DFT results

BaSrCu2Zn2 in P-3m1
functional: LDA
conventional cell volume (6 atoms): 137.1 Å³
volume per atom: 22.84 Å³

WIr2 in C2/m
functional: HISS
unit-cell volume (12 atoms): 172.3 Å³

TlCuI2 in I-4m2
functional: HSE06+D3
conventional cell volume: 247.4 Å³
number of atoms in the cell: 8

PtSiS in Pca2_1
functional: r²SCAN
volume of the conventional unit cell: 196.1 Å³
number of formula units Z: 4